matlockite-type bismuth oxyiodide | PBE | volume of the unit cell 169.7 Å³ | number of formula units Z 2
Sc4AsSe3 [I4/mmm] | r2SCAN | unit cell volume (Z = 2) 328.2 Å³
Y3As2Te [Immm] | r2SCAN | unit cell volume 314.2 Å³ | number of formula units Z 2
Mg2Sc2Au4B [I4/mmm] | r2SCAN+SOC | unit cell volume (Z = 2) 316.6 Å³ | volume per atom 17.59 Å³
SrIrGaSn [R3m] | r2SCAN | conventional cell volume (hexagonal axes) 289.4 Å³ | number of atoms in the cell 12 | volume per atom 24.12 Å³
Rb2BiNbO6 [Fm-3m] | PBEsol | unit-cell volume (Z = 4) 558.1 Å³
Sc2OsC2 [Immm] | r2SCAN | conventional cell volume 118.7 Å³ | number of formula units Z 2 | volume per atom 11.87 Å³
C18H17BrO2S [P-1] | r2SCAN+rVV10 | unit-cell volume 762.1 Å³ | number of formula units Z 2 | volume per atom 9.770 Å³
Ga2Sc2BN5 [Imm2] | r2SCAN | conventional cell volume (Z = 2) 225.8 Å³ | volume per atom 11.29 Å³
MnSe [P63/mmc] | PBEsol | volume of the unit cell (Z = 2) 70.68 Å³
Cr2Mo3N6 [Cm] | r2SCAN | conventional cell volume (Z = 2) 219.8 Å³ | volume per atom 9.990 Å³
lithium hexafluorostannate [P-31m] | r2SCAN+rVV10 | unit-cell volume (9 atoms) 106.9 Å³ | volume per atom 11.88 Å³
CuNa2SbI6 [P4/m] | PBEsol | unit cell volume (Z = 1) 354.1 Å³ | volume per atom 35.41 Å³
calcium hydride chloride [P6_3/mmc] | r2SCAN+rVV10 | unit cell volume 100.6 Å³ | number of formula units Z 2
Mg4RhAg [P4/mmm] | r2SCAN | volume of the conventional unit cell (6 atoms) 107.8 Å³
La2CuCoO6 [P2_1/c] | r2SCAN+U | volume of the conventional unit cell (20 atoms) 233.6 Å³
Co3Ag2Ni [C2/m] | PET-OMat-S (machine-learned potential) | volume of the unit cell (Z = 2) 158.3 Å³ | volume per atom 13.19 Å³
Nowotny–Juza LiMgAs | r2SCAN+rVV10 | volume of the conventional unit cell 232.4 Å³ | number of formula units Z 4
TiAuB [P-3m1] | MACE-MPA-0 (machine-learned potential) | volume of the conventional unit cell 81.74 Å³ | number of atoms in the cell 6
V4PbSiN2 [P2/m] | PET-OMAD-S (machine-learned potential) | cell volume 98.93 Å³ | number of formula units Z 1 | volume per atom 12.37 Å³
Dy2Mn3Co7 [P-3m1] | r2SCAN | cell volume V (12 atoms) 170.3 Å³
NbVN2 [Pmm2] | r2SCAN | unit-cell volume (4 atoms) 38.91 Å³
Na2FeCdAs2 [P-4m2] | PBEsol | conventional cell volume 124.0 Å³ | number of formula units Z 1 | volume per atom 20.67 Å³
CuSn2 [Fm-3m] | rSCAN | unit cell volume 265.9 Å³ | number of formula units Z 4